First-principles data

According to r2SCAN, Gd₃Ga₂ (space group I4/mcm) has a nearest neighbours (Ga–Ga) of 2.78 Å and a nearest neighbours (Gd–Ga) of 2.95 Å.
At the PBEsol level, the (100) surface of Zr4Ag3 (space group I4/mmm) (5.0 Å film) shows a work function of 3.62 eV.
According to r²SCAN with HSE06 band edges, interstitial N in Zr2N2Se (space group P63/mmc) (in the growth that favours it most) has a formation energy with Fermi level at valence band top (charge +1) of 4.11 eV, a formation energy with Fermi level at valence band top (charge 0) of 4.43 eV, a formation energy with Fermi level at valence band top (charge -1) of 5.13 eV, a formation energy with Fermi level at valence band top (charge -2) of 6.50 eV and a formation energy with Fermi level at valence band top (charge -3) of 7.10 eV.
According to r2SCAN, chalcopyrite CdSnAs2 (space group I-42d) has a lattice constant a of 6.147 Å and a lattice constant c of 12.026 Å. Experimentally, CdSnAs2 (I-42d) has a = 6.094, c = 11.918 Å (chalcopyrite, x-ray diffraction).
According to r2SCAN, Ti₃NbAu₂C₂ (space group P3m1) has a colour CIELAB (L*) of 75, a colour CIELAB (a*) of -1, a colour CIELAB (b*) of 0.00 and a colour CIELAB (C*) of 1.
At the r²SCAN+rVV10 level, LaGa2Bi (space group P4/mmm) (remark: metallic, and in good metals electrons carry most of the heat) shows a bulk over shear modulus of 1.61, a longitudinal sound speed of 3.67 km/s, a transverse sound speed of 2.14 km/s, a mean sound speed of 2.37 km/s, a Debye temperature of 242 K and a minimum lattice thermal conductivity of 0.52 W/(m K).
At the r²SCAN with spin–orbit coupling level, holes in Be2SeS (space group P-4m2) shows a highest power factor over relaxation time (with a coefficient of at least 100 microvolt per K, 300 K) of 8.9 ×10¹⁰ W/(m K² s) and a highest power factor over relaxation time (with a coefficient of at least 100 microvolt per K, 600 K) of 34 ×10¹⁰ W/(m K² s).
At the r²SCAN+rVV10 level, defect chalcopyrite magnesium gallium selenide (T = 600 K) shows a median free path (heat carriers) of 38 nm, a median speed (heat carriers) of 2.1 km/s and a median lifetime (heat carriers) of 16 ps.
According to HSE06, KYGe₂O₆ (space group C2/c) has a calculated least direct gap of 5.49 eV and a calculated band gap with spin-orbit coupling of 5.49 eV.
At the r²SCAN+U level, CoIn₂TeO₈ (space group Cmmm) shows an electrons per atom (filled shells, Co 3d) of 6.8, a band centre from the Fermi level (filled shells, Co 3d) of -4.61 eV, an electrons per atom (filled shells, In 5s) of 0.5, a band centre from the Fermi level (filled shells, In 5s) of -5.34 eV, an electrons per atom (filled shells, In 5p) of 0.7 and a band centre from the Fermi level (filled shells, In 5p) of -3.74 eV.
According to r2SCAN, La₈Co₂C (space group C2/m) has an electrons per atom (filled shells, La 5d) of 2.2, a band centre from the Fermi level (filled shells, La 5d) of -1.38 eV, an electrons per atom (filled shells, La 4f) of 0.2, a band centre from the Fermi level (filled shells, La 4f) of -1.25 eV, an electrons per atom (filled shells, Co 3d) of 7.9 and a band centre from the Fermi level (filled shells, Co 3d) of -1.58 eV.
According to PBEsol, Sr2IrGe (space group Amm2) has a lowest optical phonon at the zone centre (negative if imaginary) of 61.13 cm⁻¹, an electron-phonon coupling constant λ of 0.326 and an electrons' mean free path at 300 K of 6.150 nm.